Formula  Space group  Theory  E_f [eV atom⁻¹]
AgBaMg2Si  #107  r2SCAN  -0.32
Ag6Au5In  Immm  r2SCAN  -0.09
La3MgO  #47  r2SCAN+rVV10  -1.24
Sc2HfAs2  P4/mbm  r2SCAN  -1.17